Calculated properties

Within r2SCAN+rVV10, SnSeS (C2/m) is found to have an elastic constant C44 of 45.5 GPa, an elastic constant C55 of 11.5 GPa, an elastic constant C66 of 8.4 GPa, an elastic constant C15 of 0.2 GPa, an elastic constant C25 of -0.6 GPa and an elastic constant C35 of -20.0 GPa.
Within r2SCAN+rVV10, Tl₄HgI₆ (P4/mnc) is found to have an elastic constant C11 of 29.0 GPa, an elastic constant C12 of 12.5 GPa, an elastic constant C13 of 16.2 GPa, an elastic constant C33 of 33.0 GPa, an elastic constant C44 of 13.0 GPa and an elastic constant C66 of 11.7 GPa.
Within r2SCAN meta-GGA, RhPdSb (P4/nmm) (remark: elastically unstable) is found to have an elastic constant C11 of 198 GPa, an elastic constant C12 of 114 GPa, an elastic constant C13 of 116 GPa, an elastic constant C33 of 255 GPa, an elastic constant C44 of -21.5 GPa and an elastic constant C66 of 65.7 GPa.
Within r2SCAN+U, MgVO(PO₄) (P1̄) is found to have an elastic constant C44 of 77.9 GPa, an elastic constant C55 of 78.0 GPa, an elastic constant C66 of 74.5 GPa, an elastic constant C14 of 17.6 GPa, an elastic constant C15 of 2.2 GPa and an elastic constant C16 of -16.1 GPa.
Fe₂Al₃Si (Fd3̄m) was studied in r2SCAN meta-GGA, where its elastic constant C11 equals 272 GPa, its elastic constant C12 equals 67.3 GPa and its elastic constant C44 equals 90.1 GPa.
Within r2SCAN meta-GGA, IrSbS (Pca2₁) is found to have an elastic constant C44 of 84.2 GPa, an elastic constant C55 of 79.7 GPa and an elastic constant C66 of 84.8 GPa.
Cs₂Pd₃Se₄ (Fmmm) was studied in r2SCAN+rVV10, where its elastic constant C11 equals 57.3 GPa, its elastic constant C12 equals 25.8 GPa, its elastic constant C13 equals 12.8 GPa, its elastic constant C22 equals 61.4 GPa, its elastic constant C23 equals 16.7 GPa and its elastic constant C33 equals 26.6 GPa.
InAl2P3 (Cc) was studied in r2SCAN meta-GGA, where its elastic constant C11 equals 152 GPa, its elastic constant C12 equals 52.9 GPa, its elastic constant C13 equals 43.2 GPa, its elastic constant C22 equals 152 GPa, its elastic constant C23 equals 43.3 GPa and its elastic constant C33 equals 161 GPa.
Within r2SCAN+rVV10 and r2SCAN, Cd₂ZnSe₂S (Cmc2₁) is found to have an elastic constant C11 of 89.4 GPa, an elastic constant C12 of 52.8 GPa, an elastic constant C13 of 43.5 GPa, an elastic constant C22 of 88.4 GPa, an elastic constant C23 of 43.2 GPa and an elastic constant C33 of 98.9 GPa.
BiSb3Te6 (Cm) was studied in r2SCAN+rVV10, where its elastic constant C44 equals 30.1 GPa, its elastic constant C55 equals 22.6 GPa, its elastic constant C66 equals 18.2 GPa, its elastic constant C15 equals -3.3 GPa, its elastic constant C25 equals 10.4 GPa and its elastic constant C35 equals -11.4 GPa.
Mg₅Au₄Bi (P4/mmm) was studied in r2SCAN meta-GGA, where its elastic constant C11 equals 96.2 GPa, its elastic constant C12 equals 68.0 GPa, its elastic constant C13 equals 63.3 GPa, its elastic constant C33 equals 86.1 GPa, its elastic constant C44 equals 6.3 GPa and its elastic constant C66 equals 41.5 GPa.
YRuIrGa2 (I-4m2) was studied in r2SCAN meta-GGA, where its elastic constant C11 equals 215 GPa, its elastic constant C12 equals 91.1 GPa, its elastic constant C13 equals 109 GPa, its elastic constant C33 equals 188 GPa, its elastic constant C44 equals 21.4 GPa and its elastic constant C66 equals 70.6 GPa.
francisite-type BiCu₃O₂(SeO₃)₂Br was studied in r2SCAN+rVV10, where its elastic constant C44 equals 27.5 GPa, its elastic constant C55 equals 22.5 GPa and its elastic constant C66 equals 30.4 GPa.
Tb₂Ni₃B₆ (Cmmm) was studied in r2SCAN meta-GGA, where its elastic constant C44 equals 153 GPa, its elastic constant C55 equals 169 GPa and its elastic constant C66 equals 147 GPa.
Within r2SCAN+rVV10, Ca₆In₂NS (Fm3̄m) is found to have an elastic constant C11 of 102 GPa, an elastic constant C12 of 17.9 GPa and an elastic constant C44 of 31.2 GPa.
Within r2SCAN+rVV10, C₉H₃F₅O₂ (P1̄) is found to have an elastic constant C44 of 9.2 GPa, an elastic constant C55 of 10.0 GPa, an elastic constant C66 of 9.0 GPa, an elastic constant C14 of 0.1 GPa, an elastic constant C15 of 2.0 GPa and an elastic constant C16 of -1.5 GPa.
ordered La₃AsTe₀.₅Se₁.₅ (C2/m) was studied in r2SCAN+rVV10, where its elastic constant C11 equals 162 GPa, its elastic constant C12 equals 22.6 GPa, its elastic constant C13 equals 27.2 GPa, its elastic constant C22 equals 121 GPa, its elastic constant C23 equals 70.2 GPa and its elastic constant C33 equals 114 GPa.
Within r2SCAN+U, Fe₅Ti₃O₁₂ (P1) is found to have an elastic constant C24 of 14.4 GPa, an elastic constant C25 of -2.0 GPa, an elastic constant C26 of -2.7 GPa, an elastic constant C34 of 14.5 GPa, an elastic constant C35 of 1.4 GPa and an elastic constant C36 of -0.3 GPa.
Within r2SCAN meta-GGA, CuAuSeS3 (P21/m) is found to have an elastic constant C11 of 37.2 GPa, an elastic constant C12 of 29.7 GPa, an elastic constant C13 of 32.4 GPa, an elastic constant C22 of 105 GPa, an elastic constant C23 of 23.8 GPa and an elastic constant C33 of 146 GPa.
NiGeP (Pmn21) was studied in r2SCAN meta-GGA, where its elastic constant C11 equals 169 GPa, its elastic constant C12 equals 124 GPa, its elastic constant C13 equals 44.0 GPa, its elastic constant C22 equals 269 GPa, its elastic constant C23 equals 68.8 GPa and its elastic constant C33 equals 334 GPa.
Within r2SCAN meta-GGA, YAu2Ga2 (I4/mmm) is found to have an elastic constant C11 of 113 GPa, an elastic constant C12 of 102 GPa, an elastic constant C13 of 98.8 GPa, an elastic constant C33 of 149 GPa, an elastic constant C44 of 36.5 GPa and an elastic constant C66 of 41.5 GPa.
Within r2SCAN meta-GGA, Ag2CuSiSe4 (I-4) is found to have an elastic constant C11 of 73.3 GPa, an elastic constant C12 of 61.9 GPa, an elastic constant C13 of 53.5 GPa, an elastic constant C33 of 67.7 GPa, an elastic constant C44 of 17.1 GPa and an elastic constant C66 of 22.4 GPa.
Cd₂FeGeO₄ (P1) was studied in r2SCAN+U, where its elastic constant C24 equals 1.4 GPa, its elastic constant C25 equals -0.9 GPa, its elastic constant C26 equals 8.6 GPa, its elastic constant C34 equals 7.1 GPa, its elastic constant C35 equals -9.4 GPa and its elastic constant C36 equals 10.0 GPa.
Within r2SCAN+rVV10, Y2SnS4 (C2/m) is found to have an elastic constant C11 of 62.9 GPa, an elastic constant C12 of 34.5 GPa, an elastic constant C13 of 35.9 GPa, an elastic constant C22 of 106 GPa, an elastic constant C23 of 38.1 GPa and an elastic constant C33 of 106 GPa.
BaMnSnF₆ (P3) was studied in r2SCAN+U, where its elastic constant C11 equals 88.7 GPa, its elastic constant C12 equals 42.8 GPa, its elastic constant C13 equals 34.8 GPa, its elastic constant C33 equals 61.5 GPa, its elastic constant C44 equals 25.2 GPa and its elastic constant C14 equals 1.6 GPa.
C₁₁H₁₂F₂O₄ (C2) was studied in r2SCAN+rVV10, where its elastic constant C44 equals 10.3 GPa, its elastic constant C55 equals 8.4 GPa, its elastic constant C66 equals 5.6 GPa, its elastic constant C15 equals -0.3 GPa, its elastic constant C25 equals 2.4 GPa and its elastic constant C35 equals -3.5 GPa.
Within r2SCAN meta-GGA, TaNbRuPt (Pmmm) is found to have an elastic constant C44 of 129 GPa, an elastic constant C55 of 129 GPa and an elastic constant C66 of 125 GPa.
Within r2SCAN meta-GGA, Mg₁₂PtIn₃ (P4/mmm) is found to have an elastic constant C11 of 74.5 GPa, an elastic constant C12 of 32.8 GPa, an elastic constant C13 of 42.5 GPa, an elastic constant C33 of 67.0 GPa, an elastic constant C44 of 28.5 GPa and an elastic constant C66 of 30.4 GPa.
YAl₃N₄ (Cm) was studied in r2SCAN meta-GGA, where its elastic constant C11 equals 262 GPa, its elastic constant C12 equals 107 GPa, its elastic constant C13 equals 121 GPa, its elastic constant C22 equals 299 GPa, its elastic constant C23 equals 109 GPa and its elastic constant C33 equals 282 GPa.
Within r2SCAN meta-GGA, SrGd2O4 (Pnma) is found to have an elastic constant C44 of 66.9 GPa, an elastic constant C55 of 54.5 GPa and an elastic constant C66 of 54.4 GPa.
Nb₂RhAu₂ (Immm) was studied in r2SCAN meta-GGA, where its elastic constant C44 equals 103 GPa, its elastic constant C55 equals 7.4 GPa and its elastic constant C66 equals 109 GPa.
ordered Ta₀.₃Nb₀.₇ (C2/m) was studied in r2SCAN meta-GGA, where its elastic constant C46 equals -13.5 GPa.